Formula	Space group	System	Theory	Result
witherite (BaCO3)	Pnma	Ba migration by the vacancy mechanism, charge: 2, path: the easiest	r²SCAN on a learned potential's paths	migration barrier 1.07 eV
RbPBr6	C2/m	-1.5% biaxial strain in the (001) plane	HSE	computed band gap 1.57 eV
Y4Te3S4	C2/m	-	r²SCAN+rVV10	formation energy -2.00 eV/atom
VHfS2Te2	P-3m1, No. 164	-	PBEsol+DMFT	largest lasting moment of a d shell in the paramagnet 1.813 μB; largest instantaneous moment of a d shell 2.313 μB; mass enhancement of the quasiparticles 3.102
Hg2MgS3	Imm2, No. 44	-	strained cells' stresses (r²SCAN+rVV10)	longitudinal modulus, as AMSET was given it 82 GPa
BaMg3C4O12	R32, No. 155	-	HSE	electronic permittivity 2.63; refractive index 1.62; birefringence 0.153; reflectance below the gap 0.056; electronic polarisability 18.3 Å³ per formula unit
ZnBeSe2	Pmc2_1, No. 26	(010) face, 19.8 Å film	HSE	surface energy 0.41 J/m2
Al2TeSe4	I4/m, No. 87	-	DD-r²SCANH	computed smallest direct gap 2.723 eV